When triclinic (NH4)2Mo4O13 is calculated with r2SCAN+rVV10, the C24 is 2.2 GPa, the C25 is 2.2 GPa, the C26 is -15.0 GPa, the C34 is -3.8 GPa, the C35 is 0.9 GPa and the C36 is -1.8 GPa. When monoclinic Pd4Cu3Ge2 [C2/m, no. 12] is calculated with r2SCAN, the C46 is -10.2 GPa. When orthorhombic SrPdGa2 [Cmcm, no. 63] is calculated with r2SCAN, the C11 is 120 GPa, the C12 is 35.0 GPa, the C13 is 64.0 GPa, the C22 is 73.6 GPa, the C23 is 32.3 GPa and the C33 is 83.7 GPa. When monoclinic TiV6Mo2 [C2/m, no. 12] is calculated with r2SCAN, the C55 is 55.3 GPa, the C66 is 37.3 GPa, the C15 is 24.4 GPa, the C25 is 0.0 GPa and the C35 is -22.8 GPa. When orthorhombic Ti3Si4 [Cmcm, no. 63] is calculated with r2SCAN, the C44 is 52.2 GPa, the C55 is 121 GPa and the C66 is 107 GPa. When triclinic C10H8CoN8O2 [P-1, no. 2] is calculated with r2SCAN+rVV10, the C44 is 21.7 GPa, the C55 is 11.0 GPa, the C66 is 13.4 GPa, the C14 is 6.7 GPa, the C15 is -1.3 GPa and the C16 is -0.5 GPa. We ran r2SCAN on tetragonal SrRhGe3 [I4mm, no. 107] and found that its C11 is 143 GPa, its C12 is 55.6 GPa, its C13 is 64.5 GPa, its C33 is 155 GPa, its C44 is 39.8 GPa and its C66 is 40.2 GPa. We ran r2SCAN+rVV10 on C12H22Co5O14 [P-1] and found that its C24 is 1.4 GPa, its C25 is 0.6 GPa, its C26 is 1.8 GPa, its C34 is 22.2 GPa, its C35 is -53.6 GPa and its C36 is -7.0 GPa. When tetragonal Ti5PtZn4 [P4/mmm, no. 123] is calculated with r2SCAN, the C11 is 143 GPa, the C12 is 130 GPa, the C13 is 117 GPa, the C33 is 157 GPa, the C44 is 89.7 GPa and the C66 is 98.7 GPa. When hexagonal La2Rh9B6 [P6/mmm, no. 191] is calculated with r2SCAN, the C11 is 335 GPa, the C12 is 150 GPa, the C13 is 126 GPa, the C33 is 427 GPa and the C44 is 94.6 GPa. When Ti2AlC [R3m] is calculated with r2SCAN, the C11 is 319 GPa, the C12 is 70.1 GPa, the C13 is 60.0 GPa, the C33 is 291 GPa, the C44 is 110 GPa and the C14 is -1.4 GPa. We ran r2SCAN on YSc3Ni2 [Pmc21] and found that its C44 is 27.3 GPa, its C55 is 35.4 GPa and its C66 is 32.3 GPa.